DFT results

LuSF in P4/nmm / r2SCAN+D3(BJ)-ATM+SOC / cell volume: 90.94 Å³ / number of formula units Z: 2
Zn2GaMg in P-1 / r2SCAN+D3(BJ) / cell volume: 64.40 Å³ / number of formula units Z: 1
GdFe3(BO3)4 in R32 / HSEsol / cell volume (hexagonal axes): 587.4 Å³ / number of formula units Z: 3
LuTiO3 in Pnma / r2SCAN+rVV10 / cell volume (20 atoms): 221.2 Å³
InPdTi6 in Pm-3 / PBEsol / cell volume (Z = 1): 131.0 Å³ / volume per atom: 16.37 Å³
Y2InGaO6 in P-6m2 / PBEsol / cell volume: 131.4 Å³ / number of atoms in the cell: 10
Zn2AsBr in R-3m / r2SCAN / cell volume (hexagonal axes, Z = 3): 246.0 Å³
V2NbZrN4 in Pmm2 / PBEsol / cell volume (Z = 1): 77.55 Å³
Mg3CdO4 in Pmmm / PBEsol+D3 / cell volume: 83.05 Å³ / number of formula units Z: 1
Ni4Co3W in I4/mmm / PBEsol / cell volume (16 atoms): 174.8 Å³
SnSi3O8 in Cmmm / PET-MAD-S 1.6 (machine-learned potential) / cell volume (24 atoms): 211.4 Å³
Nb2Hf2C3As2 in R-3m / r2SCAN / cell volume (hexagonal axes): 387.7 Å³ / number of formula units Z: 3
Ge7Si in R3 / LDA / cell volume (hexagonal axes, 24 atoms): 479.2 Å³
AgPbSeF in P4/nmm / HSE06 / cell volume (8 atoms): 163.6 Å³
yttrium sesquiselenide (Y2Se3) in Fddd / r2SCAN+rVV10 / cell volume (Z = 16): 2286 Å³
Ga2Cu2CaSr in P-3m1 / r2SCAN+D3(BJ)+SOC / cell volume: 128.4 Å³ / number of atoms in the cell: 6 / volume per atom: 21.40 Å³